MnPt(001) [P4/mmm]/BaS(100) [Fm-3m]
functional: r2SCAN+rVV10
shortest distance across: 2.68 Å
interface dipole: 2.31 eV

LaTh3Cr8Si8 [P4/mmm], (001) slab
functional: DFT (r2SCAN)
work function: 2.5 eV

Li3YAc2Se6 [C2/m]
functional: r2SCAN+rVV10
energy above hull: 26 meV/atom
cohesive energy: 4.73 eV/atom
density: 5.75 g/cm³
formation energy with spin-orbit coupling: -1.974 eV/atom

Pr2Co2SiC [Immm]
functional: DFT (r2SCAN)
elastic constant (C11): 200 GPa
elastic constant (C12): 102 GPa
elastic constant (C13): 75.8 GPa
elastic constant (C22): 214 GPa
elastic constant (C23): 20.6 GPa
elastic constant (C33): 159 GPa

La5RuGa2 [Pbam]
functional: DFT (r2SCAN)
interband ε2 (0.5 eV): 73
interband ε2 (0.75 eV): 56
interband ε2 (1 eV): 36
interband ε2 (1.25 eV): 29
interband ε2 (1.5 eV): 24
interband ε2 (2 eV): 22

Co2Mn3Ti(PO4)6 [P1]
functional: r2SCAN+U
electron density of states mass: 1.5 m_e
effective density of conduction states at 300 K: 4.8e+19 per cm³
distance to the next conduction band of its spin: 0.18 eV
distance to the conduction bottom of the other spin: 0.82 eV
hole mass: 11 m_e
hole density of states mass: 6.2 m_e

Imma BaAg2(011) on P63/mmc Al5C3N(0001)
functional: r2SCAN+rVV10 with HSE06 band edges
remark: this method failed a lab check: a barrier's change between two metals on one substrate
electron barrier: 0.218 eV
hole barrier: 2.08 eV

InAlF6 [P312], temperature: 300, mass of: In, mass: 45.0
functional: Boltzmann equation in the hybrid HSE06, with In's mass set to 45
share of the lattice thermal conductivity that is tunnelling between modes at 300 K by the Boltzmann equation in HSE06, with one element's mass changed: 3.16 %
share of the heat-carrying phonons' scattering that is by four-phonon collisions at 300 K by the Boltzmann equation in HSE06, with one element's mass changed: 10.7 %
free path beyond which half of the heat is carried at 300 K by the Boltzmann equation in HSE06, with one element's mass changed: 36.6 nm
lattice thermal conductivity along a at 300 K by the Boltzmann equation in HSE06, with one element's mass changed: 8.67 W/(m K)
lattice thermal conductivity along b at 300 K by the Boltzmann equation in HSE06, with one element's mass changed: 8.67 W/(m K)
lattice thermal conductivity along c at 300 K by the Boltzmann equation in HSE06, with one element's mass changed: 14.59 W/(m K)

Ba2MgIn4Sn3 [P-4m2]
functional: DFT (r2SCAN)
quadrupole coupling size (Mg): 4.29 MHz
highest NQR line (Mg): 1.29 MHz

Ni5Rh2Pt5 [C2/m]
functional: r2SCAN with spin–orbit coupling
magnetic anisotropy constant: 2.55 MJ/m³
magnetic anisotropy energy: 0.36 meV per magnetic atom
magnetic anisotropy field: 10 T
magnetic hardness parameter: 2.90
bound on the energy product: 76 kJ/m³
spin magnetisation: 0.62 T

TiMnCo4Sn2 [P4/nmm], superlattice with a 2 + 2 repeat
functional: DFT (PBEsol)
density: 9.043 g/cm³
mean distance to the nearest neighbour: 2.570 Å
lattice constant a: 4.217 Å
lattice constant c: 11.89 Å
mean distance from Mn to its 8 nearest neighbours: 2.576 Å
mean distance from Ti to its 8 nearest neighbours: 2.584 Å

indium pyrosilicate [C2/m], N(O), on the 8j site with fractional coordinates 0.23, 0.16, 0.22
functional: r2SCAN with HSE06 band edges
remark: further charges may be stable
unpaired electrons (charge +3): 0.00
unpaired electrons (charge +2): 1
unpaired electrons (charge 0): 1
unpaired electrons (charge -1): 0.00

Li2SeO4·H2O [P21]
functional: DFT (r2SCAN)
mean on site force constant (Li): 77 N/m
mean on site force constant (H): 278 N/m
mean on site force constant (Se): 992 N/m
mean on site force constant (O): 337 N/m

Ba3MnSn2O9 [P-3m1]
functional: r2SCAN+U
highest phonon frequency: 757 cm-1
highest longitudinal phonon frequency at gamma: 756 cm-1
mean phonon frequency: 298 cm-1
Debye temperature of the mean phonon frequency: 571 K
widest phonon gap: 52 cm-1
zero point energy: 55.4 meV/atom

Ni5Al2Si [Pbam]
functional: DFT (r2SCAN)
states at the Fermi level: 0.60 per eV per atom

Ba4SiSb4 [P4_2/nmc]
functional: r2SCAN+rVV10
electron effective mass: 0.59 m_e

AlN/Ga0.375Al0.625N, coherently strained to (0001)-oriented AlN
functional: HSE06 with spin–orbit coupling
electron barrier from the first layer into the second: -0.644 eV
calculated first layer's gap: 5.64 eV
calculated second layer's gap: 4.69 eV

Sc3Te4 [C2/m]
functional: r2SCAN+rVV10
formation energy: -1.4 eV/atom

SrPb4S5 [Immm]
functional: r2SCAN+rVV10
energy above hull: 5 meV/atom
cohesive energy: 4.01 eV/atom
density: 6.76 g/cm³
formation energy with spin-orbit coupling: -0.935 eV/atom

ScHfPdAu [F-43m]
functional: DFT (r2SCAN)
plasma frequency: 5.54 eV
rms Fermi velocity: 5.40 ×10⁵ m/s
resistivity times mean free path: 9.01 ×10⁻¹⁶ Ω m²

Dy2NiSn6 [Cmmm]
functional: DFT (r2SCAN)
width of hyperbolic range: 0.00 eV
mean interband ε2 from 800 to 2500 nm: 38

LaMnF7 [P2_1/c]
functional: r2SCAN+U
field gradient Vzz (La): -10.7 ×10²¹ V/m²
field gradient's asymmetry (La): 0.75
quadrupole coupling size (La): 53.4 MHz
highest NQR line (La): 10.8 MHz
field gradient Vzz (Mn): -0.32 ×10²¹ V/m²
field gradient's asymmetry (Mn): 0.45

PtS [P42/mmc]
functional: HSE06, corrected for spin-orbit coupling
calculated band gap: 1.5 eV
experiment: band gap = 0.64 eV (thermal gap)

Cu7Ag [P4/mmm]
functional: DFT (r2SCAN)
nearest neighbours (Cu–Cu): 2.50 Å
nearest neighbours (Cu–Ag): 2.61 Å